Computed values

Task: estimate the DFT-LDA result for Cs2NaAlF6 in Fm-3m.
Answer: ε∞ (isotropic average) 2.322, directionally averaged long-wavelength refractive index 1.524 and extraordinary minus ordinary refractive index 0.000